Computed values

Compound & Symmetry & System & Functional & Lattice contribution to the c-axis thermal conductivity at 300 K from Boltzmann transport theory at the r2SCAN level [W/(m K)] \\
\hline
Cs2Cd5SnSe8 & C2/c & temperature: 300 & r2SCAN+rVV10 & 0.26 \\